Calculated properties

compound & symmetry & functional & d ln μ/d ln V of the magnetic moment μ & incompressibility K [GPa] \\
\hline
Ni5 Pd1 & No. 59 & r²SCAN & 0.63 & 208 \\
Ag1 Ca3 Ni1 & No. 11 & r²SCAN & 2.64 & 32.8 \\
Gd1 La3 O1 & No. 221 & r2SCAN+rVV10 & 0.58 & 50.0 \\
Ag2 Eu1 Si2 & No. 139 & r²SCAN & 0.03 & 84.5 \\
Ir5 Mn1 & No. 65 & r²SCAN & 1.61 & 306 \\
Al10 Mn2 Zr1 & No. 63 & r²SCAN & 2.90 & 98.3 \\
MgFeP & Pnma & r²SCAN & 0.89 & 92.1 \\
Mn2 O6 Y1 & No. 162 & r2SCAN+U & 0.81 & 163 \\